DFT results

At the DFT-r2SCAN level, silver pyrosulfate (Ag₂S₂O₇) (space group No. 2) shows a unit-cell volume (22 atoms) of 284.9 Å³ and a volume per atom of 12.95 Å³.

At the DFT-PBEsol level, S-MgCuAl₂ shows a unit cell volume of 259.8 Å³, a number of formula units Z of 4 and a volume per atom of 16.24 Å³.

At the SevenNet-0 (machine-learned potential) level, Ag4 Ca1 Ni1 (space group No. 187) shows a cell volume V (6 atoms) of 120.6 Å³.

According to DFT-HSE06, YNiSi (space group P4/nmm) has a volume of the conventional unit cell (6 atoms) of 106.1 Å³ and a volume per atom of 17.68 Å³.

At the DFT-r2SCAN level, orthorhombic La-123 shows a unit cell volume of 179.1 Å³ and a number of formula units Z of 1.

According to DFT-r2SCAN, Si5 Sn1 (space group No. 119) has a volume of the unit cell (Z = 2) of 267.0 Å³.

At the DFT-PBEsol level, Ba1 Cl1 Cs1 I2 (space group No. 47) shows a cell volume V (5 atoms) of 244.0 Å³ and a volume per atom of 48.80 Å³.

At the DFT-HSE06 level, β-zinc pyrophosphate shows a unit cell volume (Z = 2) of 239.1 Å³.